[PET-OMAD-S (machine-learned potential)] Al₄RhNi₃ [Im-3m]: mean linear thermal expansion coefficient at 300 K = 12.77 10⁻⁶/K, mean Grüneisen parameter at 300 K = 2.079, heat capacity at constant pressure at 300 K = 183.60 J/(mol K), entropy at 298.15 K = 213.36 J/(mol K)
[PBEsol, quasi-harmonic to first order, at constant pressure] PaAs₂ [P4/nmm]: heat capacity at constant pressure at 300 K by PBEsol = 74.4 J/(mol K)
[DFT (PBEsol)] Mo₃Ag [Pm-3m]: lowest optical phonon at the zone centre (negative if imaginary) = 156.3 cm⁻¹, mean linear thermal expansion coefficient at 300 K = 7.631 10⁻⁶/K, mean Grüneisen parameter at 300 K = 2.163, heat capacity at constant pressure at 300 K = 97.36 J/(mol K), entropy at 298.15 K = 129.84 J/(mol K)
[PET-OMAD-S (machine-learned potential)] rutile SnO₂, rutile-type starting structure: entropy at 298.15 K = 56.97 J/(mol K) [measured: standard entropy = 49 J/(mol K) (tetragonal, 298.15 K)]
[DFT (PBEsol)] α-Ta₂C, at 9 gigapascals: lowest optical phonon at the zone centre (negative if imaginary) = 137.0 cm⁻¹, mean linear thermal expansion coefficient at 300 K = 3.545 10⁻⁶/K, thermal expansion coefficient across the c axis at 300 K = 3.699 10⁻⁶/K, thermal expansion coefficient along the c axis at 300 K = 3.238 10⁻⁶/K, mean Grüneisen parameter at 300 K = 1.343, heat capacity at constant pressure at 300 K = 58.98 J/(mol K) [measured: Ta2C (P-3m1) at ambient pressure: linear thermal expansion coefficient = 7.8 10⁻⁶/K, heat capacity = 60.95 J/(mol K) (298.15 K)]
[r2SCAN, harmonic, at constant volume] BePt₂Li [Fm-3m]: harmonic heat capacity at 298 K by r2SCAN = 82.8 J/(mol K)
[DFT (PBEsol)] tetragonal TiPbO₃, at 5 gigapascals: lowest optical phonon at the zone centre (negative if imaginary) = 60.90 cm⁻¹, mean linear thermal expansion coefficient at 300 K = 2.058 10⁻⁶/K, mean Grüneisen parameter at 300 K = 0.309, heat capacity at constant pressure at 300 K = 101.35 J/(mol K), entropy at 298.15 K = 123.20 J/(mol K) [measured: TiPbO3 (P4mm) at ambient pressure: heat capacity = 104.4 J/(mol K) (298 K), standard entropy = 112 J/(mol K) (298 K); TiPbO3 (perovskite, P4mm) at ambient pressure: linear thermal expansion coefficient = -6 10⁻⁶/K (ceramic)]
[r2SCAN, quasi-harmonic to first order, at constant pressure, with the electrons' part, if any] Co₄LaB₄ [P4₂/n]: heat capacity at constant pressure at 300 K by r2SCAN = 177.3 J/(mol K)
[self-consistent phonons (a learned potential corrected by PBEsol, on DFT's structure as the potential relaxed it when warm)] AgCaI₃ [R-3c], temperature: 300: vibrational entropy at 300 K by SCPH in a potential corrected to PBEsol = 272.0 J/(mol K)
[PET-OMAD-S (machine-learned potential)] wurtzite ZnSe [P6₃mc]: lowest optical phonon at the zone centre (negative if imaginary) = 54.42 cm⁻¹, mean linear thermal expansion coefficient at 300 K = 8.922 10⁻⁶/K, thermal expansion coefficient across the c axis at 300 K = 8.996 10⁻⁶/K, thermal expansion coefficient along the c axis at 300 K = 8.775 10⁻⁶/K, mean Grüneisen parameter at 300 K = 0.969, heat capacity at constant pressure at 300 K = 47.70 J/(mol K) [measured: ZnSe (F-43m): linear thermal expansion coefficient = 7 10⁻⁶/K (298 K, approximate value), linear thermal expansion coefficient = 7 10⁻⁶/K (300 K), Grüneisen parameter = 0.75 (high-temperature value, thermal expansion); ZnSe (sphalerite, F-43m): linear thermal expansion coefficient = 7.1 10⁻⁶/K, heat capacity = 49 J/(mol K)]
[DFT (PBE)] bcc Ta: mean linear thermal expansion coefficient at 300 K = 7.137 10⁻⁶/K, mean Grüneisen parameter at 300 K = 1.843, heat capacity at constant pressure at 300 K = 25.53 J/(mol K), entropy at 298.15 K = 42.02 J/(mol K) [measured: linear thermal expansion coefficient = 6.5 10⁻⁶/K (bcc, 293 K), Grüneisen parameter = 1.66 (298 K, heat capacity taken from Debye model, expansion and bulk modulus), heat capacity = 25 J/(mol K) (273 to 373 K), standard entropy = 41 J/(mol K) (bcc, 298 K)]
[PBEsol, quasi-harmonic to first order, at constant pressure, with the electrons' part, if any] scheelite-type HfGeO₄: heat capacity at constant pressure at 300 K by PBEsol = 109.8 J/(mol K)
[DFT-LDA] Au: mean linear thermal expansion coefficient at 300 K = 13.27 10⁻⁶/K, mean Grüneisen parameter at 300 K = 3.179, heat capacity at constant pressure at 300 K = 25.58 J/(mol K), entropy at 298.15 K = 46.92 J/(mol K) [measured: linear thermal expansion coefficient = 14.2 10⁻⁶/K (annealed), Grüneisen parameter = 2.9 (fcc, from thermal expansion, bulk modulus and heat capacity), heat capacity = 25.2 J/(mol K) (293 K, pure), standard entropy = 47.4 J/(mol K) (fcc, 298.15 K)]
[a learned potential, quasi-harmonic to first order, at constant pressure, on a structure that the potential relaxed and DFT didn't] Rh₆MgCa₄Sb₆ [Im-3m]: heat capacity at constant pressure at 300 K by a learned potential = 410 J/(mol K)
[PBEsol, harmonic] Cu₃AgBaSe₃ [Cmcm], element: Cu: ratio of the lowest phonon gap's upper edge to its lower (1 if there is no gap) by PBEsol = 1.34, zero-point energy by PBEsol = 21.9 meV per atom, vibrational entropy at 298 K by PBEsol = 346.4 J/(mol K), mean frequency of Cu's vibrations by PBEsol = 122 cm⁻¹, mean force constant of Cu by PBEsol = 73 N/m, root-mean-square displacement of Cu along one axis at 0 K by PBEsol = 0.0554 Å
[r2SCAN, quasi-harmonic to first order, at constant pressure] ReTa [Pm-3m]: heat capacity at constant pressure at 300 K by r2SCAN = 48.0 J/(mol K)
[PBEsol, harmonic, at constant volume] IrCaSi₃ [I4mm], element: Ir: harmonic heat capacity at 298 K by PBEsol = 111.5 J/(mol K)
[DFT (PBEsol)] C15 ScAl2 [Fd-3m]: lowest optical phonon at the zone centre (negative if imaginary) = 159.6 cm⁻¹, mean linear thermal expansion coefficient at 300 K = 11.61 10⁻⁶/K, mean Grüneisen parameter at 300 K = 1.525, heat capacity at constant pressure at 300 K = 69.15 J/(mol K), entropy at 298.15 K = 75.51 J/(mol K)
[DFT (PBEsol)] Ca4Te3Se [Pm-3m]: mean electronic relative permittivity = 6.706, mean linear thermal expansion coefficient at 300 K = 16.95 10⁻⁶/K, mean Grüneisen parameter at 300 K = 1.619, heat capacity at constant pressure at 300 K = 197.20 J/(mol K), entropy at 298.15 K = 318.56 J/(mol K), long-wavelength refractive index (mean over directions) = 2.590
[self-consistent phonons (a learned potential corrected by r2SCAN+rVV10, on DFT's structure as the potential relaxed it when warm)] PbNaSb [P6₃mc], temperature: 300: lowest static frequency in the superlattice at 300 K by SCPH in a potential corrected to r2SCAN = 9 cm⁻¹, static frequency of the softest mode that doubles the cell at 300 K by SCPH in a potential corrected to r2SCAN = 19 cm⁻¹, static frequency of the lowest optical mode at Γ at 300 K by SCPH in a potential corrected to r2SCAN = 29 cm⁻¹, anharmonicity σ at 300 K by SCPH as relaxed by a learned potential corrected to r2SCAN+rVV10 = 0.31, vibrational free energy at 300 K by SCPH in a potential corrected to r2SCAN = -71.4 meV per atom, vibrational entropy at 300 K by SCPH in a potential corrected to r2SCAN = 145.2 J/(mol K)
[DFT (PBEsol)] PbSnTe₂ [P4/mmm]: heat capacity at constant pressure at 300 K = 103.20 J/(mol K), entropy at 298.15 K = 211.36 J/(mol K)
[a learned potential, harmonic, on a structure that the potential relaxed and DFT didn't] Tc₂TiZr₂ [I4mm]: ratio of the lowest phonon gap's upper edge to its lower (1 if there is no gap) by a learned potential = 1, zero-point energy by a learned potential = 31.4 meV per atom, vibrational entropy at 298 K by a learned potential = 160.0 J/(mol K)
[a learned potential, harmonic, at constant volume, on a structure that the potential relaxed and DFT didn't] Li2MgAu3 [P4/mmm], element: Au: harmonic heat capacity at 298 K by a learned potential = 135.0 J/(mol K)
[PET-OMAD, quasi-harmonic to first order, at constant pressure (on a structure that the potential relaxed and DFT didn't)] OsZrSb [F-43m]: heat capacity at constant pressure at 300 K by a learned potential = 73.2 J/(mol K)